First-principles data

W2Sc in No. 227
functional: r2SCAN
r²SCAN adsorption energy of H2O: -1.09 eV

YRu2P2 in I4/mmm, (001) surface
functional: r2SCAN
r²SCAN adsorption energy of H2O: -0.85 eV
r²SCAN adsorption energy of NH3: -0.99 eV
adsorption energy of H2O relative to that of NH3 at the r²SCAN level: 0.141 eV

CoMoB in No. 62
functional: r2SCAN
r²SCAN adsorption energy of H2O: -0.97 eV
r²SCAN adsorption energy of NH3: -1.35 eV
adsorption energy of H2O relative to that of NH3 at the r²SCAN level: 0.387 eV